Task: estimate the DFT (r2SCAN) result for Ti6GeSi2 (P-62m, hexagonal).
Answer: energy above hull 25 meV/atom, cohesive energy 5.28 eV/atom, states at Fermi level 0.57 per eV per atom, unenhanced Sommerfeld coefficient 12.06 mJ/(mol K²) and density 4.84 g/cm³

Q: What does DFT (r2SCAN) give for Sc2AlGeC (P4/mmm, tetragonal)?
A: The energy above hull is 114 meV/atom, the cohesive energy is 5.26 eV/atom, the states at Fermi level is 0.46 per eV per atom, the unenhanced Sommerfeld coefficient is 5.45 mJ/(mol K²) and the density is 4.20 g/cm³.